Computed values

BaCuSn₂Se₄ (No. 63) by r2SCAN+rVV10 -> cell volume V (Z = 4) 837.1 Å³
TaOI3 (C2/m) by r2SCAN+D4 -> cell volume V (20 atoms) 638.8 Å³
Cd3Be2SSe4 (R3m) by MACE-MPA-0 (machine-learned potential) -> cell volume V (hexagonal axes) 715.2 Å³, number of formula units Z 3
mercurous molybdate (No. 7) by HSE -> cell volume V 240.2 Å³, number of formula units Z 2
Cr₄Co₃IrC₂ (No. 8) by SevenNet-l3i5 (machine-learned potential) -> cell volume V 211.3 Å³, number of atoms in the cell 20
tantalum carbide (No. 194) by PET-OMAD-S (machine-learned potential) -> cell volume V (Z = 2) 51.68 Å³
CuBiOTe (No. 129) by PET-OMat-S (machine-learned potential) -> cell volume V 159.8 Å³, number of formula units Z 2, volume per atom 19.97 Å³
RhPdAs (No. 129) by r2SCAN+rVV10 -> cell volume V (Z = 2) 92.68 Å³, volume per atom 15.45 Å³